DFT results

Fe2CoRhN (space group P4/mmm) / r2SCAN meta-GGA / magnetization 1.78 T / spin polarization of the density of states at the Fermi level -69 %
monoclinic Ba$_6$AuGa$_2$N (space group P2$_1$/c) / r2SCAN meta-GGA / magnetization 0.061 T / spin polarization of the density of states at the Fermi level -97 %
tetragonal Rb$_2$KCrF$_6$ (space group I4/m) / r²SCAN+U / magnetization 0.21 T
hexagonal PuNi$_5$ (space group P6/mmm) / r2SCAN meta-GGA / magnetization 0.43 T / spin polarization of the density of states at the Fermi level 65 %
tetragonal FeNi$_4$Pt$_4$ (space group I4/mmm) / r2SCAN meta-GGA / magnetization 0.79 T / spin polarization of the density of states at the Fermi level -55 %
monoclinic Cs$_3$PuCl$_7$ (space group Cm) / r²SCAN+U / magnetization 0.11 T
ScZr5Ga3 (space group P63/mcm) / r2SCAN meta-GGA / magnetization 0.078 T / spin polarization of the density of states at the Fermi level 12 %
Sc5RuIn4 (space group P4/mmm) / r2SCAN meta-GGA / magnetization 0.016 T / spin polarization of the density of states at the Fermi level -1 %
trigonal Rb$_3$YPu$_2$O$_9$ (space group P3m1) / r2SCAN meta-GGA / magnetization 0.098 T
monoclinic La$_6$RhAu$_2$ (space group P2$_1$/c) / r2SCAN meta-GGA / magnetization 0.022 T / spin polarization of the density of states at the Fermi level -1 %
TlV5Se8 (space group Cm) / r2SCAN meta-GGA / magnetization 0.39 T
monoclinic RbV$_2$(PO$_4$)$_3$ (space group C2) / r²SCAN+U / magnetization 0.10 T
monoclinic Ce$_3$Si$_2$S$_8$Br (space group C2/c) / r2SCAN meta-GGA / magnetization 0.035 T
monoclinic Mn$_2$Se$_3$ (space group C2/m) / r2SCAN meta-GGA / magnetization 0.86 T / spin polarization of the density of states at the Fermi level 100 %
TaCrNi (space group Amm2) / r2SCAN meta-GGA / magnetization 0.17 T / spin polarization of the density of states at the Fermi level 10 %
tetragonal Ni$_6$SnGe (space group P4/mmm) / r2SCAN meta-GGA / magnetization 0.033 T / spin polarization of the density of states at the Fermi level -51 %